First-principles data

At the r²SCAN level, CoPt₄Fe₃ [I4/mmm] (remark: not the ground state; doubtful: the cells may be in different spin or electronic states, so their differences needn't come from the stated change) shows a volume of the unit cell of 220.9 Å³ and a number of atoms in the cell of 16. According to PET-OMat-S (machine-learned potential), PtTiCu2 [Cmmm] has a unit cell volume of 111.8 Å³, a number of formula units Z of 2 and a volume per atom of 13.97 Å³. At the r²SCAN level, TlSb [Fm3̄m] shows a unit-cell volume of 239.9 Å³ and a number of atoms in the cell of 8. According to r²SCAN, Ag2SnTe3 [Cc] has a cell volume V (24 atoms) of 805.4 Å³ and a volume per atom of 33.56 Å³. According to MACE-MPA-0 (machine-learned potential), pyrite IrSe₂ has a volume of the conventional unit cell (12 atoms) of 223.8 Å³ and a volume per atom of 18.65 Å³. According to BEEF-vdW, AgHg2GaSe4 [I-42m] has a cell volume of 466.0 Å³, a number of atoms in the cell of 16 and a volume per atom of 29.13 Å³. According to rev-vdW-DF2, ordered GaCl₀.₅Br₂.₅ [Pm] has a cell volume V (8 atoms) of 259.9 Å³. According to r2SCAN+rVV10, PdCrSe₃ [P1̄] has a conventional cell volume of 796.8 Å³ and a number of formula units Z of 8. According to r²SCAN, Zn₁₂As₇Te₂ [C2/m] has a unit cell volume (42 atoms) of 917.7 Å³. According to PET-OMAD-S (machine-learned potential), AgSe [Fm3̄m] has a cell volume of 156.3 Å³ and a number of atoms in the cell of 8. At the LDA level, CsMg₄Bi₃ [P4/mmm] shows a unit-cell volume of 254.0 Å³ and a number of atoms in the cell of 8. At the PET-MAD-S 1.6+D3(BJ) (machine-learned potential) level, BiGaSe₂Te [R3m] shows a cell volume V (hexagonal axes) of 404.1 Å³ and a number of formula units Z of 3. According to MACE-MPA-0 (machine-learned potential), Ru6TaMo5Ni4 [Fmm2] has a cell volume V (Z = 4) of 892.3 Å³ and a volume per atom of 13.94 Å³. At the r²SCAN level, MgAl₂TiO₆ [R3̄] shows a unit cell volume (hexagonal axes) of 307.2 Å³ and a number of formula units Z of 3. At the r²SCAN level, NbNi₂Be₂ [I4/mmm] shows a cell volume of 108.5 Å³ and a number of formula units Z of 2. At the PET-MAD-S 1.6 (machine-learned potential) level, Sr₄Pt₂Cd₆Al₇Ga [I4̄2m] shows a cell volume V of 913.7 Å³, a number of atoms in the cell of 40 and a volume per atom of 22.84 Å³. At the LDA level, Ca₆BiPbN₂ [Fm3̄m] shows a cell volume of 887.6 Å³ and a number of atoms in the cell of 40. At the PBEsol level, Pb₂Sb₃AsO₁₂ [P312] shows a conventional cell volume of 254.5 Å³, a number of atoms in the cell of 18 and a volume per atom of 14.14 Å³. According to AM05, RbLiHgTe₂ [I4̄m2] has a unit cell volume (10 atoms) of 318.8 Å³. According to PBEsol, InGa₂As₃ [P3m1] has a volume of the conventional unit cell (Z = 1) of 147.3 Å³. According to r²SCAN, Sc₂CdN [P6₃/mmc] has a conventional cell volume (Z = 2) of 136.1 Å³ and a volume per atom of 17.01 Å³. At the optB86b-vdW level, Zr₂TiAu [P4/mmm] shows a unit-cell volume of 78.76 Å³, a number of formula units Z of 1 and a volume per atom of 19.69 Å³. According to GFN1-xTB (tight binding), ZrSi₄GeN₈ [I4̄] has a conventional cell volume of 314.0 Å³ and a number of atoms in the cell of 28. According to r2SCAN+rVV10, Ta₂CSe₂ [R3̄m] has a unit-cell volume (hexagonal axes) of 261.4 Å³ and a number of atoms in the cell of 15.